First-principles data

Crystal & Symmetry & Theory & Result \\
\hline
HfZr$_2$Pt$_2$ & #127 & r2SCAN & Hf 5d partial density of states at the Fermi level per eV per Hf atom 1.53; Zr 4d partial density of states at the Fermi level per eV per Zr atom 1.11; Pt 5d partial density of states at the Fermi level per eV per Pt atom 0.27 \\
ScPtAlSi & #12 & r2SCAN & principal EFG component V$_{zz}$ at the Sc site -2.56 ×10²¹ V/m²; η of the EFG at Sc 0.96; modulus of the scandium nuclear quadrupole coupling e²Qq/h 13.6 MHz; position of the highest-frequency peak in the scandium NQR spectrum 2.63 MHz; principal EFG component V$_{zz}$ at the Al site 0.87 ×10²¹ V/m²; η of the EFG at Al 0.53 \\
ScIr$_5$ & #65 & r2SCAN & modulus of elasticity in shear 169 GPa; Young's modulus 424 GPa \\
MgZrPd6 & P4/mmm & r2SCAN & K$_0$ 159 GPa \\